DFT results

1. orthorhombic NiRb4SbCl12 (#65): r2SCAN+U+rVV10 shifted to the HSE06 gap calculated absorption onset relative to the band gap 0.07 eV, direct absorption edge (α = 10 μm⁻¹) 1.29 eV, α_direct at λ = 589 nm 11 per μm, η_max of an ideal 0.5 μm thick solar cell (direct transitions only) 28.0 %
2. orthorhombic AlScPo3 (#40): HSE06 calculated bandgap in the monolayer limit 1.00 eV